Calculated properties

r²SCAN run on rock-salt HfN (Fm-3m), dilute W solute (remark: it replaces Hf) finished: solution energy E_sol at solute saturation = 2.55 eV, volume change = -2.7 Å³ per solute atom